DFT results

La3CuSnSe3 (space group Cc) | DFT-r2SCAN | unit cell volume 834.6 Å³ | number of atoms in the cell 32
ordered AsSbSe0.5Te2.5 (space group Cm) | PBE+D3(BJ) | unit cell volume (20 atoms) 563.8 Å³ | volume per atom 28.19 Å³
PtSi (space group Pm-3m) | PET-OMat-S (machine-learned potential) | unit cell volume (Z = 1) 29.07 Å³
Li2CuW2O8 (space group P-1) | DFT-r2SCAN | unit cell volume (13 atoms) 139.0 Å³
Zn8Zr7TiN16 (space group Pm) | DFT-r2SCAN | unit cell volume 425.6 Å³ | number of formula units Z 1
HfTiRu2 (space group Fm-3m) | DFT-r2SCAN | unit cell volume 250.7 Å³ | number of formula units Z 4 | volume per atom 15.67 Å³
kagome Fe3Sn2 | DFT-r2SCAN | unit cell volume (hexagonal axes) 492.6 Å³ | number of formula units Z 6
CuGaSiSe4 (space group C2) | DFT-r2SCAN | unit cell volume 325.9 Å³ | number of formula units Z 2 | volume per atom 23.28 Å³